Simulation summary

Compound  Symmetry  Case  Method  Remark  Result
BaMoF6  P-1  -  r²SCAN+U shifted to the HSE06 gap  -  refractive index at long wavelengths 1.64; electronic permittivity 2.69; refractive index at 589 nm 1.66; birefringence at long wavelengths 0.068; birefringence at 589 nm 0.075; onset of direct absorption at 1 per μm 5.14 eV
BaCaGa4O8 (barium calcium gallium oxide)  Imm2  (1 0 0) surface plane  band alignment in G0W0 (on r²SCAN's bands)  from the mean of two faces 1.3 eV apart  surface ionisation energy by G0W0 7.92 eV; surface electron affinity by G0W0 at the most stable face 2.08 eV